Task: estimate the r²SCAN result for Hg in Cmmm, #65.
Answer: Hg 5d projected DOS at the Fermi level (states/eV per Hg atom) 0.005

Q: What does HSE06 give for AgW(PO4)2 in C2/m?
A: The calculated band gap Eg is 1.72 eV.

Q: What does r2SCAN+U+rVV10 give for V2I3Br in C2/m, #12?
A: The mean net atomic charge of V from Bader analysis is 1.25 e, the mean net atomic charge of I from Bader analysis is -0.60 e and the mean net atomic charge of Br from Bader analysis is -0.69 e.

Q: What does r2SCAN and r2SCAN+rVV10 give for BaSe3 in P-42_1m, #113?
A: The maximum Pockels coefficient r_max is 1.06 pm/V, the maximum electro-optic figure of merit n³r is 21.0 pm/V and the largest n³r divided by the dielectric constant along the field is 1.70 pm/V.

Task: estimate the r2SCAN+SOC result for conduction electrons in CuAlTe2 in Pm, #6 (remark: The undoped crystal's own electrons and holes change the coefficient by 10 μV/K or more up to 10¹⁸ per cm³ at 900 K, and the second set's often at heavier doping and lower temperature too. Those values hang on the gap, and on giving electrons and holes the same relaxation time. r2SCAN usually makes a gap too narrow. HSE06 gives these bands a gap of 1.30 eV).
Answer: maximum power factor divided by relaxation time at 300 K 7.4 ×10¹⁰ W/(m K² s), maximum power factor divided by relaxation time at 600 K 29 ×10¹⁰ W/(m K² s) and maximum power factor divided by relaxation time at 900 K 63 ×10¹⁰ W/(m K² s)

Task: estimate the MACE-MPA-0 (machine-learned potential) result for Ti4Mn4Co4SnGe3 in P-43m.
Answer: Hill shear modulus 84.95 GPa, Young's modulus E in the Hill approximation 216.9 GPa, maximum phonon frequency at Γ (simulation cell) 305.7 1/cm, formation energy referenced to the F-43m phases of TiMnCoGe and TiMnCoSn 18.09 meV per atom, Voigt-Reuss-Hill Poisson ratio ν_VRH 0.277 and longitudinal sound speed in the polycrystalline material 5.914 km/s

Q: What does r²SCAN give for Ca2Pd3O8 in C2/m, #12?
A: The static dielectric constant κ is 10.6.

Task: estimate the r2SCAN+rVV10 result for the (01-2) surface of C16H20Cl2FeMnN6O2 in P-1 (ending in HN over half a plane of H, CH and C3H, from the bulk band edges).
Answer: surface electron affinity χ 2.76 eV

Q: What does r2SCAN shifted to the HSE06 gap give for RbK2AgF4 in Cmcm, #63?
A: The n∞ is 1.47, the clamped-ion dielectric permittivity ε(∞) is 2.16, the refractive index at 589 nm is 1.48, the optical birefringence (λ → ∞) is 0.008, the birefringence Δn at 589 nm is 0.008 and the Abbe coefficient is 65.

Q: What does r²SCAN give for La2Pt3CuAs4 in P-4m2, #115?
A: The interband part of Im ε(ω) at a photon energy of 0.5 eV is 49, the interband part of Im ε(ω) at a photon energy of 0.75 eV is 42, the interband part of Im ε(ω) at a photon energy of 1 eV is 31, the interband part of Im ε(ω) at a photon energy of 1.25 eV is 19, the interband part of Im ε(ω) at a photon energy of 1.5 eV is 16 and the interband part of Im ε(ω) at a photon energy of 2 eV is 13.

Q: What does r2SCAN+D4 give for Y8C3 in R-3m, #166?
A: The volumetric mass density is 4.52 g cm⁻³, the formation energy ΔEcp relative to the most competing phases is 44 meV per atom and the D(EF) is 0.66 per eV per atom.

Task: estimate the HSE06 result for the (110) surface plane of YCuO3 in Pnma, #62 (outermost layer half a plane of O, subsurface half a plane of O and Y, from the bulk band edges).
Answer: surface electron affinity χ 6.14 eV

Task: estimate the HSE06+SOC result for holes in Ca2BiIrO8 in Cmmm.
Answer: Seebeck coefficient at 900 K and a carrier concentration of 1e+18 cm⁻³ 692 μV/K, Seebeck coefficient at 900 K and a carrier concentration of 1e+19 cm⁻³ 570 μV/K, Seebeck coefficient at 900 K and a carrier concentration of 1e+20 cm⁻³ 373 μV/K and Seebeck coefficient at 900 K and a carrier concentration of 1e+21 cm⁻³ 175 μV/K

Q: What does PET-OMAD-S (machine-learned potential) give for InGa5BAs7 in R3m?
A: The Hill shear modulus is 35.73 GPa, the Young's modulus E in the Hill approximation is 91.06 GPa, the C11 is 116.4 GPa, the C12 is 43.81 GPa, the C13 is 35.41 GPa and the C33 is 144.7 GPa.

Q: What does rVV10 give for a 2D slab of Bi2SbGaTe6 in Pm, #6 (number of layers: 2)?
A: The cleaving energy is 0.47 J/m2.

Q: What does r2SCAN+rVV10 give for RuAl(110) on top of ZrOS(110) (remark: this method failed a lab check: work of separation)?
A: The ideal work of separation is 1.65 J/m2.

Task: estimate the MACE-MPA-0 (machine-learned potential) result for Fe2Pd3Ni in C2/m, #12.
Answer: lowest Γ-point phonon frequency excluding acoustic modes (imaginary reported as negative) 99.10 1/cm

Task: estimate the r²SCAN result for V2CrRu3 in Cmmm, #65.
Answer: local magnetic moment on V 0.49 μ_B and local magnetic moment on Cr 2.80 μ_B

Task: estimate the r²SCAN result for Hf2Os4InSb in P4/mmm.
Answer: V/N 16.7 Å³ per atom

Q: What does r²SCAN give for Rb3IrF7 in Cm?
A: The Nv at 300 K is 9.6e+20 cm⁻³, the energy offset ΔE to the next same-spin valence band is 0.00 eV and the absolute energy difference between the majority- and minority-spin VBMs is 0.27 eV.

Task: estimate the r2SCAN+rVV10 result for SbTe2Se6 in C2/m, #12.
Answer: DOS at the Fermi level 0.29 per eV per atom

Task: estimate the r2SCAN+SOC result for free holes in Ba2OsH6 in Fm-3m, #225.
Answer: Seebeck coefficient at 900 K and a carrier concentration of 1e+18 cm⁻³ 779 μV/K, Seebeck coefficient at 900 K and a carrier concentration of 1e+19 cm⁻³ 580 μV/K, Seebeck coefficient at 900 K and a carrier concentration of 1e+20 cm⁻³ 382 μV/K and Seebeck coefficient at 900 K and a carrier concentration of 1e+21 cm⁻³ 185 μV/K

Task: estimate the r2SCAN+rVV10 result for CsKYb2Bi2 in P4mm, #99.
Answer: density of states effective mass for electrons 0.57 m_e, conduction band effective density of states Nc at 300 K 1.1e+19 cm⁻³, spacing of the two lowest CBs 0.37 eV and VB1–VB2 splitting 0.00 eV

Task: estimate the HSE06 result for a F-for-S substitution (FS) in La2Cu2O2TeS in P4mm, #99.
Answer: (1−/1+) thermodynamic transition level above the valence band edge 1.17 eV and (1−/1+) thermodynamic transition level below the conduction band edge 1.13 eV